compound	space group	case	functional	result
Hf4C3	R-3m	-	DFT-r2SCAN	ΔH_f -0.95 eV atom⁻¹
Ni7CuN2	P4/mmm, No. 123	-	LAK	DOS near E_F (about ±0.2 eV) 0.834 states/eV per atom; spin polarisation of the electronic states near the Fermi level -67.71 %; maximum site-projected spin moment 1.189 Bohr magnetons
Y3MgFe	C2/m	-	DFT-r2SCAN	C46 -5.0 GPa
silver indium selenide (110) (I-42d) on top of silica (01-11) (P3_221), fit 2	-	-	r²SCAN+rVV10 with HSE06 band edges	valence band step from SiO2 to AgInSe2 3.20 eV; conduction band step from SiO2 to AgInSe2 -3.78 eV
CsNi(SeO4)2	R-3, No. 148	-	r²SCAN+U	distance to the convex hull 57 meV atom⁻¹; volumetric mass density 4.15 g/cm^3
La3InO3	C2/m, No. 12	-	DFT-r2SCAN	modulus of rigidity 35.3 GPa; Young's modulus 91.8 GPa; Poisson ratio 0.30; volumetric mass density 6.05 g/cm^3; K 76.3 GPa; elastic anisotropy (universal index) 0.12
Na4CdN2	R-3m, No. 166	-	PET-OMAD-S (machine-learned potential)	lowest optical phonon frequency at Γ (imaginary shown as negative) 122.9 cm-1
CaRh4Sb12	Im-3	-	DFT-r2SCAN	imaginary part of the dielectric constant due to interband transitions at 0.5 eV 37; imaginary part of the dielectric constant due to interband transitions at 0.75 eV 21; imaginary part of the dielectric constant due to interband transitions at 1 eV 9.3; imaginary part of the dielectric constant due to interband transitions at 1.25 eV 6.5; imaginary part of the dielectric constant due to interband transitions at 1.5 eV 14; imaginary part of the dielectric constant due to interband transitions at 2 eV 28
RbDyZnTe3	Cmcm, No. 63	-	r²SCAN and r²SCAN+rVV10	low-frequency dielectric constant 11.9
KRaGdWO6	F-43m, No. 216	-	DFT-r2SCAN	effective density of states in the valence band at room temperature 7.8e+20 cm⁻³; energy separation to the next valence band of the same spin 0.00 eV; energy offset to the valence-band maximum of the other spin channel 0.01 eV
HgP2	R3m, No. 160	valence-band holes	HSE06 + spin-orbit coupling	maximum power factor divided by relaxation time at room temperature 62 ×10¹⁰ W/(m K² s); maximum power factor divided by relaxation time at 600 K 150 ×10¹⁰ W/(m K² s); maximum power factor divided by relaxation time at 900 K 220 ×10¹⁰ W/(m K² s)
diyttrium trisulfide	Pnma, No. 62	fluorine replacing sulfur, 4c site at fractional coordinates (0.27, 0.25, 0.19), growth optimized for forming this defect	r²SCAN with HSE06 band edges	defect formation energy with E_F halfway between the VBM and CBM -0.43 eV